a-(ZnO)₀.₆₆₇(SiO₂)₀.₂₉₂(In₂O₃)₀.₀₄₂ by r2SCAN with HSE06's shift (remark: a learned potential made the glass) => RI at 633 nm 1.813